According to a dielectric-dependent hybrid + SOC, LaAlO$_{3}$/SrGeO$_{3}$ on a (001) LaAlO$_{3}$ substrate (remark: this method failed a lab check: barrier for electrons) has a conduction band lineup (SrGeO$_{3}$ measured from LaAlO$_{3}$) of -3.118 eV.
At the HSE06 + SOC level, Ga$_{0.9375}$In$_{0.0625}$As/Ge on a (110) Ge substrate (remark: this method failed a lab check: barrier for electrons) shows a conduction band lineup (Ge measured from Ga0.9375In0.0625As) of 0.051 eV.
At the HSE06 + SOC level, Cd0.5625Mg0.4375Se0.5Te0.5/Ga0.625In0.375Sb on a (110) Ga0.625In0.375Sb substrate (remark: this method failed a lab check: barrier for electrons) shows a conduction band lineup (Ga0.625In0.375Sb measured from Cd0.5625Mg0.4375Se0.5Te0.5) of -0.269 eV.
At the HSE06 + SOC level, Ga$_{0.125}$Al$_{0.875}$As/AlAs on a (001) AlAs substrate shows a conduction band lineup (AlAs measured from Ga0.125Al0.875As) of -0.0677 eV, a valence band lineup (Ga0.125Al0.875As measured from AlAs) of 0.0774 eV, a calculated bandgap of Ga0.125Al0.875As of 1.98 eV and a calculated bandgap of AlAs of 1.99 eV.
At the HSE06 + SOC level, AlSb$_{0.3125}$As$_{0.6875}$/GaSb$_{0.5}$As$_{0.5}$ on a (001) InP substrate shows a conduction band lineup (GaSb0.5As0.5 measured from AlSb0.3125As0.6875) of -0.266 eV, a valence band lineup (AlSb0.3125As0.6875 measured from GaSb0.5As0.5) of -0.516 eV, a calculated bandgap of AlSb0.3125As0.6875 of 1.523 eV and a calculated bandgap of GaSb0.5As0.5 of 0.741 eV.
According to HSE06 + SOC, Al$_{0.75}$In$_{0.25}$Sb/AlSb on a (001) AlSb substrate has a conduction band lineup (AlSb measured from Al0.75In0.25Sb) of 0.008 eV, a valence band lineup (Al0.75In0.25Sb measured from AlSb) of 0.185 eV, a calculated bandgap of Al0.75In0.25Sb of 1.350 eV and a calculated bandgap of AlSb of 1.543 eV.
According to a dielectric-dependent hybrid + SOC, PbTi$_{0.5}$Zr$_{0.5}$O$_{3}$/PbSn$_{0.25}$Hf$_{0.75}$O$_{3}$ on a (001) PbZr$_{0.75}$Ti$_{0.25}$O$_{3}$ substrate (remark: this method failed a lab check: barrier for electrons) has a conduction band lineup (PbSn0.25Hf0.75O3 measured from PbTi0.5Zr0.5O3) of 0.337 eV.
According to HSE06 + SOC, InAs/In$_{0.8125}$Al$_{0.1875}$As$_{0.9375}$Sb$_{0.0625}$ on a (001) GaSb substrate has a conduction band lineup (In$_{0.8125}$Al$_{0.1875}$As$_{0.9375}$Sb$_{0.0625}$ measured from InAs) of 0.240 eV, a valence band lineup (InAs measured from In$_{0.8125}$Al$_{0.1875}$As$_{0.9375}$Sb$_{0.0625}$) of 0.013 eV, a calculated bandgap of InAs of 0.263 eV and a calculated bandgap of In$_{0.8125}$Al$_{0.1875}$As$_{0.9375}$Sb$_{0.0625}$ of 0.515 eV.
According to HSE06 + SOC, In0.6875Ga0.3125As/AlSb on In0.75Al0.25As(001) has a conduction band lineup (AlSb measured from In$_{0.6875}$Ga$_{0.3125}$As) of 1.17 eV, a valence band lineup (In$_{0.6875}$Ga$_{0.3125}$As measured from AlSb) of -0.326 eV, a calculated bandgap of In$_{0.6875}$Ga$_{0.3125}$As of 0.405 eV and a calculated bandgap of AlSb of 1.24 eV.
At the HSE06 + SOC level, InSb$_{0.0625}$As$_{0.9375}$/AlSb$_{0.75}$As$_{0.25}$ on a (001) GaSb substrate shows a conduction band lineup (AlSb0.75As0.25 measured from InSb0.0625As0.9375) of 1.21 eV, a valence band lineup (InSb0.0625As0.9375 measured from AlSb0.75As0.25) of -0.0386 eV, a calculated bandgap of InSb0.0625As0.9375 of 0.208 eV and a calculated bandgap of AlSb0.75As0.25 of 1.38 eV.
At the HSE06 + SOC level, Al0.8125Ga0.1875P/AlP on Al0.8125Ga0.1875P(001) shows a conduction band lineup (AlP measured from Al$_{0.8125}$Ga$_{0.1875}$P) of -0.103 eV, a valence band lineup (Al$_{0.8125}$Ga$_{0.1875}$P measured from AlP) of 0.0999 eV, a calculated bandgap of Al$_{0.8125}$Ga$_{0.1875}$P of 2.24 eV and a calculated bandgap of AlP of 2.24 eV.
According to HSE06 + SOC, Si0.8125Ge0.1875/Si0.9375Sn0.0625 on Si0.9375Sn0.0625(001) has a conduction band lineup (Si$_{0.9375}$Sn$_{0.0625}$ measured from Si$_{0.8125}$Ge$_{0.1875}$) of -0.007 eV, a valence band lineup (Si$_{0.8125}$Ge$_{0.1875}$ measured from Si$_{0.9375}$Sn$_{0.0625}$) of -0.004 eV, a calculated bandgap of Si$_{0.8125}$Ge$_{0.1875}$ of 0.969 eV and a calculated bandgap of Si$_{0.9375}$Sn$_{0.0625}$ of 0.959 eV.
According to HSE06 + SOC, Ga$_{0.8125}$In$_{0.1875}$As/GaP$_{0.5}$As$_{0.5}$ on a (001) GaAs substrate has a conduction band lineup (GaP0.5As0.5 measured from Ga0.8125In0.1875As) of 0.477 eV, a valence band lineup (Ga0.8125In0.1875As measured from GaP0.5As0.5) of 0.223 eV, a calculated bandgap of Ga0.8125In0.1875As of 1.03 eV and a calculated bandgap of GaP0.5As0.5 of 1.73 eV.
At the HSE06 + SOC level, Ge$_{0.625}$Si$_{0.375}$/Ge$_{0.03125}$Si$_{0.96875}$ on a (110) Ge substrate shows a conduction band lineup (Ge0.03125Si0.96875 measured from Ge0.625Si0.375) of -0.383 eV, a valence band lineup (Ge0.625Si0.375 measured from Ge0.03125Si0.96875) of 0.288 eV, a calculated bandgap of Ge0.625Si0.375 of 0.903 eV and a calculated bandgap of Ge0.03125Si0.96875 of 0.809 eV.
At the a dielectric-dependent hybrid + SOC level, β-AlGa0.5In0.5O3/β-Al0.25In0.5Ga1.25O3 on a (001) β-AlGa0.5In0.5O3 substrate shows a conduction band lineup (β-Al0.25In0.5Ga1.25O3 measured from β-AlGa0.5In0.5O3) of -0.259 eV, a calculated bandgap of β-AlGa0.5In0.5O3 of 5.13 eV and a calculated bandgap of β-Al$_{0.25}$In$_{0.5}$Ga$_{1.25}$O$_{3}$ of 4.66 eV.
At the HSE06 + SOC level, Sn$_{0.03125}$Ge$_{0.96875}$/AlAs on a (110) GaAs substrate (remark: this method failed a lab check: barrier for electrons) shows a conduction band lineup (AlAs measured from Sn0.03125Ge0.96875) of 0.057 eV.
According to HSE06 + SOC, MgSe$_{0.5}$S$_{0.5}$/Mg$_{0.0625}$Zn$_{0.9375}$Se on a (001) Zn$_{0.8125}$Cd$_{0.1875}$Se substrate has a conduction band lineup (Mg0.0625Zn0.9375Se measured from MgSe0.5S0.5) of -0.497 eV, a valence band lineup (MgSe0.5S0.5 measured from Mg0.0625Zn0.9375Se) of -1.068 eV, a calculated bandgap of MgSe0.5S0.5 of 3.855 eV and a calculated bandgap of Mg0.0625Zn0.9375Se of 2.290 eV.
At the a dielectric-dependent hybrid + SOC level, KTa0.25Nb0.75O3/Sr0.5Pb0.5HfO3 on Sr0.5Pb0.5HfO3(001) (remark: this method failed a lab check: barrier for electrons) shows a conduction band lineup (Sr$_{0.5}$Pb$_{0.5}$HfO$_{3}$ measured from KTa$_{0.25}$Nb$_{0.75}$O$_{3}$) of 1.96 eV.
At the HSE06 + SOC level, GaP/Al$_{0.9375}$In$_{0.0625}$P on a (001) GaP substrate shows a conduction band lineup (Al0.9375In0.0625P measured from GaP) of -0.568 eV, a valence band lineup (GaP measured from Al0.9375In0.0625P) of 0.500 eV, a calculated bandgap of GaP of 2.218 eV and a calculated bandgap of Al0.9375In0.0625P of 2.150 eV.
According to a dielectric-dependent hybrid + SOC, La0.5Y0.5Ga0.5Lu0.5O3/LaAl0.5Sc0.5O3 on Ca0.5Pb0.5Sn0.5Ti0.5O3(001) (remark: this method failed a lab check: barrier for electrons) has a conduction band lineup (LaAl$_{0.5}$Sc$_{0.5}$O$_{3}$ measured from La$_{0.5}$Y$_{0.5}$Ga$_{0.5}$Lu$_{0.5}$O$_{3}$) of -0.515 eV.
According to a dielectric-dependent hybrid + SOC, SrSn$_{0.75}$Zr$_{0.25}$O$_{3}$/LaIn$_{0.25}$Al$_{0.75}$O$_{3}$ on a (001) KTaO$_{3}$ substrate (remark: this method failed a lab check: barrier for electrons) has a conduction band lineup (LaIn0.25Al0.75O3 measured from SrSn0.75Zr0.25O3) of 1.316 eV.
At the HSE06 + SOC level, Ga$_{0.6875}$In$_{0.3125}$P/Ga$_{0.5}$Al$_{0.5}$P on a (001) AlP substrate shows a conduction band lineup (Ga0.5Al0.5P measured from Ga0.6875In0.3125P) of -0.222 eV, a valence band lineup (Ga0.6875In0.3125P measured from Ga0.5Al0.5P) of 0.402 eV, a calculated bandgap of Ga0.6875In0.3125P of 2.031 eV and a calculated bandgap of Ga0.5Al0.5P of 2.211 eV.
According to HSE06 + SOC, InP0.3125As0.6875/Ga0.1875In0.8125As on a (001) InP0.3125As0.6875 substrate has a conduction band lineup (Ga0.1875In0.8125As measured from InP0.3125As0.6875) of -0.115 eV, a valence band lineup (InP0.3125As0.6875 measured from Ga0.1875In0.8125As) of -0.121 eV, a calculated bandgap of InP0.3125As0.6875 of 0.605 eV and a calculated bandgap of Ga0.1875In0.8125As of 0.369 eV.
At the HSE06 + SOC level, In$_{0.8125}$Al$_{0.125}$Ga$_{0.0625}$As/AlSb$_{0.8125}$As$_{0.1875}$ on a (001) InAs substrate shows a conduction band lineup (AlSb0.8125As0.1875 measured from In0.8125Al0.125Ga0.0625As) of 1.136 eV, a valence band lineup (In0.8125Al0.125Ga0.0625As measured from AlSb0.8125As0.1875) of -0.136 eV, a calculated bandgap of In$_{0.8125}$Al$_{0.125}$Ga$_{0.0625}$As of 0.472 eV and a calculated bandgap of AlSb0.8125As0.1875 of 1.472 eV.